DFT results

rhombohedral AlCdSbTe [R3m, No. 160], silicon at the aluminum position / r2SCAN+rVV10 with HSE06 band edges / zero phonon line (hole capture at charge 0) 1.48 eV / relaxation energy (hole capture at charge 0) 0.16 eV / mean phonon energy (hole capture at charge 0) 22 meV / lower bound on the Huang Rhys factor (hole capture at charge 0) 7.4 / classical barrier to nonradiative capture (hole capture at charge 0) 2.70 eV / emission peak if radiative (hole capture at charge 0) 1.32 eV
phenacite-type germanium nitride, nitrogen-on-germanium antisite defect / r2SCAN with HSE06 band edges / zero phonon line (hole capture at charge -1) 1.90 eV / relaxation energy (hole capture at charge -1) 0.82 eV / mean phonon energy (hole capture at charge -1) 54 meV / lower bound on the Huang Rhys factor (hole capture at charge -1) 15.1 / classical barrier to nonradiative capture (hole capture at charge -1) 0.35 eV / emission peak if radiative (hole capture at charge -1) 1.08 eV